NpS2 (P4/nmm) by PBEsol => volume of the unit cell 110.3 Å³, number of formula units Z 2
ZrTe5 (Cmcm) by PBE+D3(BJ) => unit-cell volume (Z = 4) 773.1 Å³
K2Sn2O3 (I213) by r2SCAN+rVV10 => volume of the unit cell 567.0 Å³, number of formula units Z 4
Al7P3As2Sb2 (R3m) by r2SCAN => volume of the unit cell (hexagonal axes) 989.5 Å³, number of atoms in the cell 42, volume per atom 23.56 Å³
WCrO6 (P4/nmm) by LDA => unit cell volume 209.0 Å³, number of atoms in the cell 16
YTiOsO6 (P312) by HSE06 => unit cell volume 109.8 Å³, number of atoms in the cell 9, volume per atom 12.20 Å³
Sc4In3N7 (R3m) by WC => conventional cell volume (hexagonal axes) 500.1 Å³, number of formula units Z 3, volume per atom 11.91 Å³
RuPtAgAl (F-43m) by AM05 => cell volume V 232.2 Å³, number of formula units Z 4
RbHgTlCl6 (P312) by MACE-MPA-0 (machine-learned potential) => cell volume 312.7 Å³, number of formula units Z 1, volume per atom 34.74 Å³
Mo2SeTe3 (P3m1) by rev-vdW-DF2 => volume of the conventional unit cell 144.3 Å³, number of formula units Z 1
LiGeNO (Pmmn) by r2SCAN => conventional cell volume (8 atoms) 69.26 Å³, volume per atom 8.657 Å³
Sc2SbS5 (Imm2) by r2SCAN+rVV10 => conventional cell volume 723.5 Å³, number of formula units Z 4